Calculated properties

We ran r2SCAN with spin–orbit coupling on hole transport in InGaO3 in R-3 and found that its Seebeck coefficient S at T = 600 K and doping concentration 1e+18 cm⁻³ is 844 uV/K, its Seebeck coefficient S at T = 600 K and doping concentration 1e+19 cm⁻³ is 646 uV/K, its Seebeck coefficient S at T = 600 K and doping concentration 1e+20 cm⁻³ is 448 uV/K and its Seebeck coefficient S at T = 600 K and doping concentration 1e+21 cm⁻³ is 252 uV/K.

We ran r2SCAN+rVV10 on CsRbSn2Sb2 in P3m1 and found that its hole effective mass in the ab plane is 0.75 m₀ and its m*h,∥c is 0.14 m₀.